Computed values

| compound | symmetry | method | strongest infrared line [cm-1] | strongest infrared line's intensity [km/mol] | total infrared intensity [km/mol] | highest polar longitudinal frequency [cm-1] |
|---|---|---|---|---|---|---|
| Cd4Te3Se | No. 215 | r2SCAN+rVV10 and r2SCAN | 144 | 722 | 1070 | 182 |